formula & space group & theory & wire-grid extinction ratio at 248 nm [dB] & wire-grid transmittance at 248 nm [%] \\
\hline
monoclinic O$_2$V & P2$_1$/c & Meep, on r2SCAN+U with the gap of HSE06 & 44.7 & 36 \\
intermetallic Tl$_5$Bi & C2/m & Meep, on r2SCAN+rVV10 & 16.8 & 46 \\